Compound, Symmetry, Case, Method, Cleavage energy E_cl [J/m^2]
CuTeBr, Fddd, "two-dimensional crystal, number of layers: 2", PBE+D3(BJ), 0.4
CdI2-type platinum diselenide, -, "two-dimensional crystal, 1-layer slab", PBE+D3(BJ), 0.6
indium monotelluride (InTe), P-6m2, "two-dimensional crystal, number of layers: 2", r2SCAN+D3(BJ), 0.2
cuprous sulfate (Cu2SO4), Fddd, "two-dimensional crystal, 1-layer slab", PET-OMat-S+D3(BJ) (machine-learned potential), 0.6